{"compound": "Y₃Ag₃TiS₈", "space_group": "R3̄m", "system": "hole transport", "method": "r²SCAN+SOC", "remark": "The undoped crystal's own electrons and holes change the coefficient by 10 μV/K or more up to 10¹⁹ per cm³ at 900 K, and the second set's often at heavier doping and lower temperature too. Those values hang on the gap, and on giving electrons and holes the same relaxation time. r2SCAN usually makes a gap too narrow. HSE06 gives these bands a gap of 1.70 eV", "Seebeck coefficient at 600 K (doping 1e+18 per cm³) [μV/K]": 679, "Seebeck coefficient at 600 K (doping 1e+19 per cm³) [μV/K]": 485, "Seebeck coefficient at 600 K (doping 1e+20 per cm³) [μV/K]": 288, "Seebeck coefficient at 600 K (doping 1e+21 per cm³) [μV/K]": 109}
{"compound": "BaZnB₂O₅", "space_group": "C2", "system": "hole transport", "method": "HSE06+SOC", "Seebeck coefficient at 600 K (doping 1e+18 per cm³) [μV/K]": 793, "Seebeck coefficient at 600 K (doping 1e+19 per cm³) [μV/K]": 595, "Seebeck coefficient at 600 K (doping 1e+20 per cm³) [μV/K]": 397, "Seebeck coefficient at 600 K (doping 1e+21 per cm³) [μV/K]": 199}
{"compound": "scandium(III) selenide (Sc₂Se₃)", "space_group": "Fddd", "system": "n-type conduction", "method": "r²SCAN+SOC", "remark": "The undoped crystal's own electrons and holes change the coefficient by 10 μV/K or more up to 10¹⁸ per cm³ at 900 K, and the second set's often at heavier doping and lower temperature too. Those values hang on the gap, and on giving electrons and holes the same relaxation time. r2SCAN usually makes a gap too narrow. HSE06 gives these bands a gap of 1.30 eV", "Seebeck coefficient at 600 K (doping 1e+18 per cm³) [μV/K]": -611, "Seebeck coefficient at 600 K (doping 1e+19 per cm³) [μV/K]": -414, "Seebeck coefficient at 600 K (doping 1e+20 per cm³) [μV/K]": -222, "Seebeck coefficient at 600 K (doping 1e+21 per cm³) [μV/K]": -69}
{"compound": "K₂Cd(SeO₃)₂", "space_group": "R3̄m", "system": "hole transport", "method": "HSE06+SOC", "remark": "The holes are so heavy that they may hop rather than move in bands, which the calculation assumes", "Seebeck coefficient at 600 K (doping 1e+18 per cm³) [μV/K]": 820, "Seebeck coefficient at 600 K (doping 1e+19 per cm³) [μV/K]": 622, "Seebeck coefficient at 600 K (doping 1e+20 per cm³) [μV/K]": 423, "Seebeck coefficient at 600 K (doping 1e+21 per cm³) [μV/K]": 220}
{"compound": "Mg₅ZnO₆", "space_group": "C2/m", "system": "hole transport", "method": "r²SCAN+SOC", "Seebeck coefficient at 600 K (doping 1e+18 per cm³) [μV/K]": 707, "Seebeck coefficient at 600 K (doping 1e+19 per cm³) [μV/K]": 509, "Seebeck coefficient at 600 K (doping 1e+20 per cm³) [μV/K]": 316, "Seebeck coefficient at 600 K (doping 1e+21 per cm³) [μV/K]": 158}
{"compound": "Bi2TiO5", "space_group": "Cmc21", "system": "holes", "method": "r²SCAN+SOC", "Seebeck coefficient at 600 K (doping 1e+18 per cm³) [μV/K]": 750, "Seebeck coefficient at 600 K (doping 1e+19 per cm³) [μV/K]": 552, "Seebeck coefficient at 600 K (doping 1e+20 per cm³) [μV/K]": 357, "Seebeck coefficient at 600 K (doping 1e+21 per cm³) [μV/K]": 180}
{"compound": "calcium hexafluoroplatinate (CaPtF₆)", "space_group": "R3̄", "system": "hole transport", "method": "r²SCAN+SOC", "remark": "The holes are so heavy that they may hop rather than move in bands, which the calculation assumes", "Seebeck coefficient at 600 K (doping 1e+18 per cm³) [μV/K]": 849, "Seebeck coefficient at 600 K (doping 1e+19 per cm³) [μV/K]": 650, "Seebeck coefficient at 600 K (doping 1e+20 per cm³) [μV/K]": 452, "Seebeck coefficient at 600 K (doping 1e+21 per cm³) [μV/K]": 250}
{"compound": "zirconium silicon selenide (ZrSiSe)", "space_group": "P4/nmm", "system": "n-type conduction", "method": "r²SCAN+SOC", "remark": "The undoped crystal's own electrons and holes change the coefficient by 10 μV/K or more up to 10²⁰ per cm³ at 300 K, up to 10²¹ at 600 K and up to 10²¹ at 900 K, and the second set's often at heavier doping and lower temperature too. Those values, of which some even have their sign reversed, hang on the overlap, and on giving electrons and holes the same relaxation time. r2SCAN can close a real gap. HSE06 gives these bands no gap", "Seebeck coefficient at 600 K (doping 1e+18 per cm³) [μV/K]": 12, "Seebeck coefficient at 600 K (doping 1e+19 per cm³) [μV/K]": 10, "Seebeck coefficient at 600 K (doping 1e+21 per cm³) [μV/K]": -60}
{"compound": "Mg2SnSiAs4", "space_group": "I-4", "system": "electrons", "method": "r²SCAN+SOC", "Seebeck coefficient at 600 K (doping 1e+18 per cm³) [μV/K]": -539, "Seebeck coefficient at 600 K (doping 1e+19 per cm³) [μV/K]": -350, "Seebeck coefficient at 600 K (doping 1e+20 per cm³) [μV/K]": -195, "Seebeck coefficient at 600 K (doping 1e+21 per cm³) [μV/K]": -90}
{"compound": "BaSnTeO₆", "space_group": "P3̄1c", "system": "hole transport", "method": "HSE06+SOC", "remark": "The holes are so heavy that they may hop rather than move in bands, which the calculation assumes", "Seebeck coefficient at 600 K (doping 1e+18 per cm³) [μV/K]": 852, "Seebeck coefficient at 600 K (doping 1e+19 per cm³) [μV/K]": 654, "Seebeck coefficient at 600 K (doping 1e+20 per cm³) [μV/K]": 456, "Seebeck coefficient at 600 K (doping 1e+21 per cm³) [μV/K]": 258}
{"compound": "Ca₅ZnO₆", "space_group": "C2/m", "system": "hole transport", "method": "r²SCAN+SOC", "Seebeck coefficient at 600 K (doping 1e+18 per cm³) [μV/K]": 876, "Seebeck coefficient at 600 K (doping 1e+19 per cm³) [μV/K]": 678, "Seebeck coefficient at 600 K (doping 1e+20 per cm³) [μV/K]": 480, "Seebeck coefficient at 600 K (doping 1e+21 per cm³) [μV/K]": 282}
{"compound": "ZnTi(SO₄)₃", "space_group": "R3c", "system": "n-type conduction", "method": "r²SCAN+SOC", "remark": "The electrons are so heavy that they may hop rather than move in bands, which the calculation assumes", "Seebeck coefficient at 600 K (doping 1e+18 per cm³) [μV/K]": -780, "Seebeck coefficient at 600 K (doping 1e+19 per cm³) [μV/K]": -582, "Seebeck coefficient at 600 K (doping 1e+20 per cm³) [μV/K]": -383, "Seebeck coefficient at 600 K (doping 1e+21 per cm³) [μV/K]": -183}
{"compound": "Zn₂TeSe", "space_group": "P3m1", "system": "n-type conduction", "method": "r²SCAN+SOC", "Seebeck coefficient at 600 K (doping 1e+18 per cm³) [μV/K]": -334, "Seebeck coefficient at 600 K (doping 1e+19 per cm³) [μV/K]": -155, "Seebeck coefficient at 600 K (doping 1e+20 per cm³) [μV/K]": -50}
{"compound": "La2ScTaO7", "space_group": "Imma", "system": "holes", "method": "HSE06+SOC", "Seebeck coefficient at 600 K (doping 1e+18 per cm³) [μV/K]": 726, "Seebeck coefficient at 600 K (doping 1e+19 per cm³) [μV/K]": 528, "Seebeck coefficient at 600 K (doping 1e+20 per cm³) [μV/K]": 332, "Seebeck coefficient at 600 K (doping 1e+21 per cm³) [μV/K]": 149}
{"compound": "SrCa8Sb6", "space_group": "R-3", "system": "holes", "method": "HSE06+SOC", "Seebeck coefficient at 600 K (doping 1e+18 per cm³) [μV/K]": 516, "Seebeck coefficient at 600 K (doping 1e+19 per cm³) [μV/K]": 320, "Seebeck coefficient at 600 K (doping 1e+20 per cm³) [μV/K]": 144, "Seebeck coefficient at 600 K (doping 1e+21 per cm³) [μV/K]": 41}
{"compound": "BZO (BaZrO₃)", "space_group": "I4/mcm", "system": "n-type conduction", "method": "r²SCAN+SOC", "Seebeck coefficient at 600 K (doping 1e+18 per cm³) [μV/K]": -634, "Seebeck coefficient at 600 K (doping 1e+19 per cm³) [μV/K]": -437, "Seebeck coefficient at 600 K (doping 1e+20 per cm³) [μV/K]": -248, "Seebeck coefficient at 600 K (doping 1e+21 per cm³) [μV/K]": -98}
{"compound": "MgCdSn₂As₄", "space_group": "I4̄", "system": "n-type conduction", "method": "HSE06+SOC", "Seebeck coefficient at 600 K (doping 1e+18 per cm³) [μV/K]": -245, "Seebeck coefficient at 600 K (doping 1e+19 per cm³) [μV/K]": -96}
{"compound": "lithium hexafluorostannate (Li₂SnF₆)", "space_group": "P4₂/mnm", "system": "hole transport", "method": "HSE06+SOC", "Seebeck coefficient at 600 K (doping 1e+18 per cm³) [μV/K]": 745, "Seebeck coefficient at 600 K (doping 1e+19 per cm³) [μV/K]": 547, "Seebeck coefficient at 600 K (doping 1e+20 per cm³) [μV/K]": 351, "Seebeck coefficient at 600 K (doping 1e+21 per cm³) [μV/K]": 170}
{"compound": "AgMg2GaS4", "space_group": "I-42m", "system": "electrons", "method": "r²SCAN+SOC", "Seebeck coefficient at 600 K (doping 1e+18 per cm³) [μV/K]": -405, "Seebeck coefficient at 600 K (doping 1e+19 per cm³) [μV/K]": -215, "Seebeck coefficient at 600 K (doping 1e+20 per cm³) [μV/K]": -72}
{"compound": "BABF (BaAl(BO₃)F₂)", "space_group": "P6̄2c", "system": "hole transport", "method": "HSE06+SOC", "remark": "The holes are so heavy that they may hop rather than move in bands, which the calculation assumes", "Seebeck coefficient at 600 K (doping 1e+18 per cm³) [μV/K]": 850, "Seebeck coefficient at 600 K (doping 1e+19 per cm³) [μV/K]": 652, "Seebeck coefficient at 600 K (doping 1e+20 per cm³) [μV/K]": 453, "Seebeck coefficient at 600 K (doping 1e+21 per cm³) [μV/K]": 254}
{"compound": "Al₃O₃N", "space_group": "R3̄m", "system": "hole transport", "method": "HSE06+SOC", "Seebeck coefficient at 600 K (doping 1e+18 per cm³) [μV/K]": 808, "Seebeck coefficient at 600 K (doping 1e+19 per cm³) [μV/K]": 609, "Seebeck coefficient at 600 K (doping 1e+20 per cm³) [μV/K]": 412, "Seebeck coefficient at 600 K (doping 1e+21 per cm³) [μV/K]": 225}
{"compound": "Sr2SnSe3", "space_group": "Immm", "system": "electrons", "method": "r²SCAN+SOC", "Seebeck coefficient at 600 K (doping 1e+18 per cm³) [μV/K]": -590, "Seebeck coefficient at 600 K (doping 1e+19 per cm³) [μV/K]": -393, "Seebeck coefficient at 600 K (doping 1e+20 per cm³) [μV/K]": -203, "Seebeck coefficient at 600 K (doping 1e+21 per cm³) [μV/K]": -57}
{"compound": "Be₂SnGeP₄", "space_group": "I4̄", "system": "hole transport", "method": "r²SCAN+SOC", "Seebeck coefficient at 600 K (doping 1e+18 per cm³) [μV/K]": 583, "Seebeck coefficient at 600 K (doping 1e+19 per cm³) [μV/K]": 387, "Seebeck coefficient at 600 K (doping 1e+20 per cm³) [μV/K]": 208, "Seebeck coefficient at 600 K (doping 1e+21 per cm³) [μV/K]": 79}
{"compound": "NaIO2F2", "space_group": "Cmcm", "system": "electrons", "method": "HSE06+SOC", "Seebeck coefficient at 600 K (doping 1e+18 per cm³) [μV/K]": -758, "Seebeck coefficient at 600 K (doping 1e+19 per cm³) [μV/K]": -560, "Seebeck coefficient at 600 K (doping 1e+20 per cm³) [μV/K]": -361, "Seebeck coefficient at 600 K (doping 1e+21 per cm³) [μV/K]": -165}